Crystal & Symmetry & System & Method & Remark & Substitution energy E$_{sub}$ [eV] \\
\hline
LiCa$_{2}$NTe & P4/mmm & lead incorporated on the lithium sublattice ($\mathrm{Pb_{Li}}$), 1 out of 6 & DFT-r2SCAN & doubtful & 2.83 \\
PtSeTe & C2/m & antimony incorporated on the tellurium sublattice ($\mathrm{Sb_{Te}}$), 1 out of 12 & DFT-HSE06 & doubtful: it includes the strain energy of another functional's geometry & -0.11 \\
antiperovskite Co$_{3}$CuN & - & carbon incorporated on the nitrogen sublattice ($\mathrm{C_{N}}$), 1 out of 8 & PET-OMat-S (machine-learned potential) & - & 0.60 \\
SrCa$_{2}$WN$_{4}$ & Pmn2$_{1}$ & potassium incorporated on the strontium sublattice ($\mathrm{K_{Sr}}$), 1 out of 4 & DFT-r2SCAN & - & 3.45 \\
K$_{2}$H$_{2}$FeOF$_{5}$ & C2/c & cesium incorporated on the potassium sublattice ($\mathrm{Cs_{K}}$), 1 out of 8 & WC & doubtful: it includes the strain energy of another functional's geometry & 0.10 \\
Ba$_{2}$NiSi$_{3}$ & P$\bar{6}$2m & germanium incorporated on the silicon sublattice ($\mathrm{Ge_{Si}}$) (site 1 of 2), 1 out of 18 & DFT-PBEsol & - & -0.08 \\
Zr$_{5}$CoSb$_{3}$ & P6$_{3}$/mcm & copper incorporated on the cobalt sublattice ($\mathrm{Cu_{Co}}$), 1 out of 4 & DFT-PBEsol & - & -0.08 \\
vysotskite (palladium sulfide) & - & aluminum incorporated on the palladium sublattice ($\mathrm{Al_{Pd}}$) (site 3 of 3), 1 out of 16 & DFT-HSE06 & doubtful: it includes the strain energy of another functional's geometry & -0.52 \\
Cr$_{23}$C$_{6}$ & Fm$\bar{3}$m & lithium incorporated on the chromium sublattice ($\mathrm{Li_{Cr}}$) (12-fold site), 1 out of 23 & DFT-HSE06 & - & -1.84 \\
MgZr$_{3}$N & Pmmm & oxygen incorporated on the nitrogen sublattice ($\mathrm{O_{N}}$), 1 out of 6 & DFT-PBEsol & - & -1.47 \\
Mg$_{12}$PtIn$_{3}$ & P4/mmm & tin incorporated on the indium sublattice ($\mathrm{Sn_{In}}$) (site 2 of 2), 1 out of 6 & AM05 & doubtful: it includes the strain energy of another functional's geometry & -0.24 \\
Nb4AlSiC2 & P-6m2 & Ge substituting for Si, 1 in 4 & r2SCAN+SOC & - & 0.13 \\